Simulation summary

When rutile SnO2 (P42/mnm) (+3.6% biaxial strain in the (110) plane, other dimensions held) is calculated with PBEsol+D3, the energy relative to the unstrained cell is 48.23 meV/atom and the mean in-plane stress, positive in tension is 16.27 GPa.

When B2NP (P-4m2, tetragonal) (-3% biaxial strain in the (110) plane) is calculated with GGA-PBEsol, the energy relative to the unstrained cell is 27.90 meV/atom and the mean in-plane stress, positive in tension is -18.16 GPa.

When Y7In2Se3 (C2/m, monoclinic) (-1.5% biaxial strain in the (001) plane) is calculated with PET-OMAD-S (machine-learned potential), the energy relative to the unstrained cell is 3.281 meV/atom and the mean in-plane stress, positive in tension is -1.341 GPa.

When ordered ScAs0.5Sb0.5 (R-3m, rhombohedral) (+1.5% biaxial strain in the (10-10) plane, other dimensions held) is calculated with PET-OMAD-S (machine-learned potential), the energy relative to the unstrained cell is 5.186 meV/atom and the mean in-plane stress, positive in tension is 2.447 GPa.

When ordered InTe0.5Se0.25S0.25 (R3m, rhombohedral) (+2.25% biaxial strain in the (0001) plane) is calculated with rVV10, the energy relative to the unstrained cell is 5.538 meV/atom and the mean in-plane stress, positive in tension is 1.145 GPa.

We ran PET-OMat-S (machine-learned potential) on GaAl6P4As3 (R3m) (+1% biaxial strain in the (11-20) plane) and found that its energy relative to the unstrained cell is 2.041 meV/atom and its mean in-plane stress, positive in tension is 1.517 GPa.

When damiaoite (PtIn2) (+2.4% biaxial strain in the (111) plane) is calculated with PET-OMAD-S (machine-learned potential), the energy relative to the unstrained cell is 9.321 meV/atom and the mean in-plane stress, positive in tension is 2.842 GPa.

When TiRuNi3Al3 (Amm2, orthorhombic) (+0.8% uniaxial strain along [100]) is calculated with SevenNet-l3i5 (machine-learned potential), the energy relative to the unstrained cell is 0.282 meV/atom and the uniaxial stress, positive in tension is 0.945 GPa.